When VFe4AlSi2 [R-3m] is calculated with HSE06, the wavenumber of the lowest-lying optical phonon at the Brillouin zone centre (negative if imaginary) is 227.7 cm-1. When Mg8Hg7SnO16 [C2/m] is calculated with a fit to the RPA's screening (on r2SCAN's bands), the reciprocal screening length is 1.24 Å⁻¹. We ran HSE06 on Ba2LuTaO6 [Fm-3m] (spin-unpolarized) and found that its calculated energy band gap is 5.1 eV. We ran r2SCAN+rVV10 on I4/mcm Ta2Ni(110) on Pnma ThS2(001) (remark: this method failed a lab check: work of separation) and found that its interface separation energy is 2.79 J/m^2. We ran r2SCAN on HfVCr [Imma] and found that its bare intraband plasma frequency ħω_p is 3.07 eV, its lowest volume plasmon energy E_p is 9.07 eV, its LSPR quality factor −ε′/ε″ (λ = 633 nm) is 0.22, its solar absorptivity of the opaque material is 39 %, its visible light transmittance of a 10 nm film is 17 % and its average interband contribution to Im(ε) in the 800–2500 nm range is 40. When Ti2Ni3Zn [P-3m1] is calculated with r2SCAN, the volumetric mass density is 7.35 g/cm³, the formation energy ΔE_cp relative to the most competing phases is 28 meV/atom, the cohesion energy is 4.52 eV atom⁻¹ and the N(E_F) is 0.76 per eV per atom. When NaLaAuSb [F-43m] is calculated with r2SCAN, the formation enthalpy is -0.9 eV atom⁻¹. We ran r2SCAN on Cr3Co [Pm-3n] ([001] axis strained uniaxially by -0.8%) and found that its mean density of states in a window of roughly ±0.2 eV centred on E_F is 0.821 states/eV per atom, its spin polarization around the Fermi energy is 6.33 % and its maximum atom-resolved spin moment is 1.461 Bohr magnetons. We ran WC on MgMnVP2O8F2 [P-1] and found that its maximum atom-resolved spin moment is 4.053 Bohr magnetons. We ran r2SCAN on BiAl2SbO8 [Cmmm] and found that its Pugh ratio (K/G) is 1.80, its longitudinal wave velocity is 7.42 km/s, its transverse acoustic velocity is 4.20 km/s, its mean acoustic wave velocity is 4.67 km/s, its Debye temp. is 631 K and its minimum lattice thermal conductivity κ_min is 1.8 W/m·K. When tetragonal MoO2(100)/AlN(11-20) is calculated with r2SCAN+rVV10, the d_min (film–substrate) is 1.75 angstrom and the potential step due to the interface dipole is 1.70 eV. When LiBi3O4At2 [Amm2] is calculated with r2SCAN, the average electron effective mass is 0.39 m0. We ran r2SCAN on Cr6AlGe [Pm-3] and found that its EFG asymmetry (Ge) is 0.00, its magnitude of C_Q(Ge) is 3.40 MHz and its highest NQR transition frequency for Ge is 0.566 MHz. We ran r2SCAN with HSE06 band edges on substitutional F on the O site in bodieite (Bi2(SO4)(TeO3)2) (Wyckoff position 8f (0.2, 0.27, 0.62)) (remark: further charges may be stable) and found that its E(+/-) - E_VBM is 3.05 eV and its E_CBM - E(+/-) is 1.89 eV. When AgIn5S8 [F-43m] is calculated with r2SCAN, the magnetic moment is 0.0 μ_B/atom. We ran r2SCAN on Y3Co11B4 [P6/mmm] and found that its average Y Bader charge is 1.65 e, its average Co Bader charge is -0.26 e and its average B Bader charge is -0.51 e.